DFT results

r2SCAN meta-GGA predicts that ScMgGe (scandium magnesium germanide) (Pnma) has a principal component of the electric field gradient at the scandium site of -0.76 ×10²¹ V/m², an asymmetry parameter of the electric field gradient at Sc of 0.16, an absolute value of eQV_zz/h at the scandium nucleus of 4.02 MHz, a highest Sc NQR frequency of 0.858 MHz, a principal component of the electric field gradient at the magnesium site of -0.31 ×10²¹ V/m² and an asymmetry parameter of the electric field gradient at Mg of 0.99.
r2SCAN+rVV10 gives SrBeI4 (strontium beryllium iodide) (P21/m) a principal component of the electric field gradient at the strontium site of 3.51 ×10²¹ V/m², an asymmetry parameter of the electric field gradient at Sr of 0.87, an absolute value of eQV_zz/h at the strontium nucleus of 25.9 MHz, a highest Sr NQR frequency of 4.04 MHz, a principal component of the electric field gradient at the beryllium site of -0.165 ×10²¹ V/m² and an asymmetry parameter of the electric field gradient at Be of 0.20.
r2SCAN meta-GGA gives BaPd4BiP2 (barium palladium bismuth phosphide) (P4/mmm) a principal component of the electric field gradient at the barium site of -8.64 ×10²¹ V/m², an asymmetry parameter of the electric field gradient at Ba of 0.00, an absolute value of eQV_zz/h at the barium nucleus of 49.3 MHz, a highest Ba NQR frequency of 24.6 MHz, a principal component of the electric field gradient at the bismuth site of 7.95 ×10²¹ V/m² and an asymmetry parameter of the electric field gradient at Bi of 0.00.
r2SCAN+rVV10 gives Rb2CdGeTe4 (I-42m) a principal component of the electric field gradient at the rubidium site of 4.73 ×10²¹ V/m², an asymmetry parameter of the electric field gradient at Rb of 0.46, an absolute value of eQV_zz/h at the rubidium nucleus of 15.3 MHz, a highest Rb NQR frequency of 7.91 MHz, a principal component of the electric field gradient at the cadmium site of -3.88 ×10²¹ V/m² and an asymmetry parameter of the electric field gradient at Cd of 0.00.
r2SCAN meta-GGA predicts that Mn6GeSi (P4/mmm) has a principal component of the electric field gradient at the germanium site of -1.19 ×10²¹ V/m², an asymmetry parameter of the electric field gradient at Ge of 0.00, an absolute value of eQV_zz/h at the germanium nucleus of 5.66 MHz, a highest Ge NQR frequency of 0.944 MHz, a principal component of the electric field gradient at the silicon site of -0.84 ×10²¹ V/m² and an asymmetry parameter of the electric field gradient at Si of 0.00.
r2SCAN+rVV10 predicts that C8H19N2O2PS2 (P-1) has a principal component of the electric field gradient at the phosphorus site of -4.77 ×10²¹ V/m² and an asymmetry parameter of the electric field gradient at P of 0.14.
r2SCAN meta-GGA predicts that intermetallic Ca3Zn2In3 (Cmcm) has a principal component of the electric field gradient at the zinc site of 3.43 ×10²¹ V/m², an asymmetry parameter of the electric field gradient at Zn of 0.14, an absolute value of eQV_zz/h at the zinc nucleus of 10.1 MHz and a highest Zn NQR frequency of 3.03 MHz.
r2SCAN meta-GGA predicts that IrPS (P21/c) has a principal component of the electric field gradient at the phosphorus site of 10.7 ×10²¹ V/m², an asymmetry parameter of the electric field gradient at P of 0.05, a principal component of the electric field gradient at the sulfur site of 7.55 ×10²¹ V/m², an asymmetry parameter of the electric field gradient at S of 0.40, an absolute value of eQV_zz/h at the sulfur nucleus of 12.7 MHz and a highest S NQR frequency of 6.51 MHz.